Within r2SCAN+U, MgNiCl4 (Imma) is found to have a hull distance of 8 meV/atom and a crystal density of 2.89 g/cm3.